Q: What does r²SCAN with HSE06 band edges give for carbon substituting for oxygen (C_O) in X1 phase Y2SiO5 (4e site at (0.29, 0.07, 0.34), most favorable growth conditions for the defect)?
A: The formation energy in the +4 charge state with the Fermi level at the valence band maximum is -6.28 eV, the formation energy in the +3 charge state with the Fermi level at the valence band maximum is -3.90 eV, the formation energy in the +1 charge state with the Fermi level at the valence band maximum is 1.99 eV, the formation energy in the -1 charge state with the Fermi level at the valence band maximum is 8.02 eV and the formation energy in the -2 charge state with the Fermi level at the valence band maximum is 12.06 eV.

Task: estimate the r²SCAN with HSE06 band edges result for zinc substituting for scandium (Zn_Sc) in C3 Sc4 (I-43d) (in the growth limit that most favours this defect).
Answer: formation energy in the 0 charge state with the Fermi level at the valence band maximum 1.95 eV and formation energy in the -1 charge state with the Fermi level at the valence band maximum 1.95 eV

Q: What does r²SCAN with HSE06 band edges give for Tb on Ho's site in CsK2Ho(PO4)2 (P-3m1) (in the growth that favours it most)?
A: The formation energy in the 0 charge state with the Fermi level at the valence band maximum is -0.07 eV.

Q: What does r²SCAN with HSE06 band edges give for Sb vacancy in Ba2DySbO6 (Fm-3m) (in the growth that favours it most)?
A: The formation energy in the -4 charge state with the Fermi level at the valence band maximum is 15.80 eV and the formation energy in the -5 charge state with the Fermi level at the valence band maximum is 18.36 eV.